Simulation summary

Task: estimate the PBE+U result for V4Sn2O9F2 (space group C2/m).
Answer: calculated band gap on the k-point mesh, which may exceed the true gap (0 if below 0.1 eV) 0.81 eV